Calculated properties

formula  symmetry  theory  result
CsPa3O2N4  C2/m  r2SCAN+rVV10  unit cell volume (40 atoms) 712.4 Å³
AlCo2Zr2  No. 12  r²SCAN  unit cell volume 158.2 Å³; number of formula units Z 2
Al2InAsSb2  No. 8  MS0  unit cell volume 349.2 Å³; number of atoms in the cell 12; volume per atom 29.10 Å³
MoWHfTa  No. 99  r²SCAN  unit cell volume (Z = 1) 69.93 Å³